Simulation summary

When cubic Y$_3$Al (space group Pm$\bar{3}$m) is calculated with DFT (r2SCAN), the largest atomic moment is 0.33 μB, the magnetisation is 0.15 T, the size of the spin polarisation at Fermi level is 35 % and the lead of parallel spins over the best other order is 5 meV per magnetic atom.
We ran DFT (r2SCAN) on rhombohedral ZnTi$_2$O$_4$ (space group R3m) and found that its largest atomic moment is 0.63 μB, its magnetisation is 0.00 T, its size of the spin polarisation at Fermi level is 0.00 % and its lead of parallel spins over the best other order is -9 meV per magnetic atom.
We ran DFT (r2SCAN) on tetragonal V$_2$FeIr (space group P4/nmm) (remark: the magnetic order is undecided) and found that its largest atomic moment is 2.83 μB, its magnetisation is 0.00 T and its size of the spin polarisation at Fermi level is 0.00 %.
We ran DFT (r2SCAN) on KBaBi2MnFe3O10 (space group Imm2) and found that its largest atomic moment is 3.64 μB, its magnetisation is 0.00 T and its lead of parallel spins over the best other order is -291.1 meV per magnetic atom.
We ran DFT (r2SCAN) on triclinic NiNbO$_4$ (space group P$\bar{1}$) and found that its largest atomic moment is 0.85 μB, its magnetisation is 0.00 T and its lead of parallel spins over the best other order is -7 meV per magnetic atom.
We ran r2SCAN+U on tetragonal MnTeO$_4$ (space group I4$_1$md) (remark: the magnetic order is undecided) and found that its largest atomic moment is 3.86 μB, its magnetisation is 0.76 T, its size of the spin polarisation at Fermi level is 41 % and its lead of parallel spins over the best other order is 4 meV per magnetic atom.
We ran DFT (r2SCAN) on orthorhombic ordered Co$_2$Ge$_{0.5}$Si$_{0.5}$ (space group Pbam) and found that its largest atomic moment is 1.95 μB, its magnetisation is 0.76 T, its size of the spin polarisation at Fermi level is 24 % and its lead of parallel spins over the best other order is 22 meV per magnetic atom.
When rhombohedral HgReCl$_6$ (space group R$\bar{3}$) is calculated with r2SCAN+rVV10, the largest atomic moment is 1.71 μB, the magnetisation is 0.00 T and the lead of parallel spins over the best other order is -34 meV per magnetic atom.
When RbBa2IrO6 (space group P21/c) is calculated with DFT (r2SCAN) (remark: the magnetic order is undecided), the largest atomic moment is 0.77 μB, the magnetisation is 0.14 T, the size of the spin polarisation at Fermi level is 100 % and the lead of parallel spins over the best other order is -2 meV per magnetic atom.
When triclinic Tl$_2$NiGeO$_5$ (space group P1) is calculated with r2SCAN+U, the largest atomic moment is 1.68 μB, the magnetisation is 0.00 T and the lead of parallel spins over the best other order is -4 meV per magnetic atom.
When UW2Se6 (space group Cm) is calculated with HSE06+D3 (remark: the magnetic order is undecided), the largest atomic moment is 1.10 μB and the magnetisation is 0.00 T.
We ran r2SCAN+U on monoclinic Na$_4$Mn$_2$Si$_3$O$_{10}$ (space group C2/c) (remark: the magnetic order is undecided) and found that its largest atomic moment is 4.19 μB, its magnetisation is 0.48 T and its lead of parallel spins over the best other order is -1 meV per magnetic atom.
We ran DFT (r2SCAN) on Ba2Mn2O5 (space group Imma) (remark: the magnetic order is undecided) and found that its largest atomic moment is 3.51 μB, its magnetisation is 0.71 T, its size of the spin polarisation at Fermi level is 100 % and its lead of parallel spins over the best other order is 3 meV per magnetic atom.
When Fe3Si4B (space group I4/mcm) is calculated with DFT (r2SCAN) (remark: the magnetic order is undecided), the largest atomic moment is 0.67 μB, the magnetisation is 0.11 T, the size of the spin polarisation at Fermi level is 61 % and the lead of parallel spins over the best other order is 1 meV per magnetic atom.
When tetragonal MnRhO$_4$ (space group P$\bar{4}$2$_1$m) is calculated with r2SCAN+U, the largest atomic moment is 2.54 μB, the magnetisation is 0.00 T, the size of the spin polarisation at Fermi level is 0.00 % and the lead of parallel spins over the best other order is -5.5 meV per magnetic atom.
When monoclinic Bi$_2$ZnFeTe$_5$ (space group Pm) is calculated with r2SCAN+rVV10, the largest atomic moment is 3.11 μB, the magnetisation is 0.00 T and the lead of parallel spins over the best other order is -129 meV per magnetic atom.